crystal; symmetry; theory; E_coh with spin-orbit coupling [eV atom⁻¹]; experimental value
monoclinic KAlWO5; C2/c, monoclinic; r²SCAN; 5.88; -
cubic MgTiPtZn; F-43m, cubic; r²SCAN; 3.83; -
monoclinic CuPtF6; Cc, monoclinic; r²SCAN; 3.46; -
tetragonal NiRuIr6; P4/mmm, tetragonal; r²SCAN; 6.14; -
β-platinic oxide; -; r²SCAN; 4.26; -
orthorhombic Zr3WN6; Cmc21, orthorhombic; r²SCAN; 6.72; -
monoclinic HfO2 (hafnium(IV) oxide); C2/m, monoclinic; r²SCAN; 7.62; HfO2 (phase not stated): cohesive energy = 7.98 eV per atom (atomization enthalpy at 298 K, from measured heats, thermochemical cycle)
La3IrO7; Cmcm; r²SCAN; 6.31; -
Ta2Ni3Ru3; Pmmm; r²SCAN; 6.18; -
calciotantite (CaTa4O11); -; r²SCAN; 7.17; -
orthorhombic Ca2HfO4; Pbam, orthorhombic; r²SCAN; 6.60; -
triclinic C11H14N2O3Pt; P-1, triclinic; r2SCAN+rVV10; 4.74; -
tetragonal XeF2 (xenon(II) fluoride); I4/mmm, tetragonal; r2SCAN+rVV10; 1.31; -
NbFeIrZn; F-43m; r²SCAN; 4.98; -